Calculated properties

CoRh [#123]; CHGNet 0.3.0 (machine-learned potential); unit cell volume 75.70 Å³; number of formula units Z 3
Pt2Nb3O7 [Pmma]; r²SCAN; unit cell volume 329.8 Å³; number of atoms in the cell 24; volume per atom 13.74 Å³
Cs2PbF6 [#164]; vdW-DF3-opt2; unit cell volume (9 atoms) 175.5 Å³; volume per atom 19.51 Å³
NaCuF4 [#140]; r²SCAN; unit cell volume 288.2 Å³; number of formula units Z 4
Ta3NbRu12 [#229]; r²SCAN; unit cell volume 464.2 Å³; number of formula units Z 2
MoCu3 [#194]; EAM (force field); unit cell volume (8 atoms) 102.9 Å³; volume per atom 12.86 Å³
La2CoIn8 [P4/mmm]; GAM; unit cell volume 283.5 Å³; number of formula units Z 1; volume per atom 25.78 Å³
AlB2N3 [#36]; PET-OMat-S (machine-learned potential); unit cell volume (24 atoms) 175.8 Å³
LaMnAs [#129]; PBEsol; unit cell volume 119.5 Å³; number of atoms in the cell 6
Cs2NaVClF5 [#107]; PBEsol; unit cell volume (Z = 2) 375.2 Å³
CsNaS3 [#36]; r2SCAN+rVV10; unit cell volume 548.8 Å³; number of formula units Z 4
Cd4MgTe5 [#166]; r²SCAN; unit cell volume (hexagonal axes, 30 atoms) 834.7 Å³